BiTlSeCl2 (space group No. 63) by r²SCAN+rVV10 -> unit cell volume 609.2 Å³, number of atoms in the cell 20
AlB7P8 (space group Pmm2) by GFN1-xTB (tight binding) -> unit cell volume 273.1 Å³, number of formula units Z 1
Mo3ZrN6 (space group No. 193) by r²SCAN -> conventional cell volume (Z = 4) 416.8 Å³
Ba2LuMn4O8 (space group Cmmm) by PBE+U -> conventional cell volume (30 atoms) 442.8 Å³
AlB2-type scandium diboride by PET-OMat-S (machine-learned potential) -> conventional cell volume 30.18 Å³, number of formula units Z 1, volume per atom 10.06 Å³
SnGaPu (space group No. 191) by PBEsol -> cell volume (6 atoms) 132.4 Å³, volume per atom 22.07 Å³
tetragonal Mo5Si3 (space group I4/mcm) by PBE -> unit cell volume (Z = 4) 461.1 Å³
TiRuGe (space group Pnma) by r²SCAN -> cell volume V 181.8 Å³, number of formula units Z 4
CdDyCsSe3 (space group No. 63) by r²SCAN+D4 -> unit-cell volume (24 atoms) 753.8 Å³
ordered CoGe0.25Si0.75 (space group No. 146) by LDA -> unit cell volume (hexagonal axes) 254.7 Å³, number of atoms in the cell 24
Li2CaTiO4 (space group I-42m) by rigid-ion Morse (force field) -> volume of the conventional unit cell 182.3 Å³, number of formula units Z 2
Pt5Gd (space group No. 191) by r²SCAN -> unit cell volume 108.8 Å³, number of formula units Z 1